Computed values

formula & symmetry & theory & reflectance dip wavelength [nm] & reflectivity at the bottom of the spectral dip [%] \\
\hline
orthorhombic Al$_3$ZnSr$_2$ & Pmm2 & DFT (r2SCAN) & 500 & 37 \\
cubic Cu$_5$Rh$_5$B$_2$ & F-43m & DFT (r2SCAN) & 470 & 56 \\